According to r2SCAN, the (1 0 0) surface of CuB₂S₄O₁₆ (P-1) (O-terminated, with O beneath) has a moment within spheres of topmost atoms (Cu) of 0.73 μB.

At the r2SCAN+rVV10 level, TiN(001) on ZrC(001) (rock salt structure) shows a work of separation of 1.41 J/m², a work of adhesion (at most twice the metal's surface energy) of 1.41 J/m², a contact angle of 102 degrees and a spacing of 2.50 Å.

At the MN15-L level, MnCN₂ (R-3m) shows a net moment of 0.00 μB per atom.

According to r2SCAN+rVV10, Rb3NbTe3Se (R3m) has a computed least direct gap with spin-orbit coupling of 1.32 eV.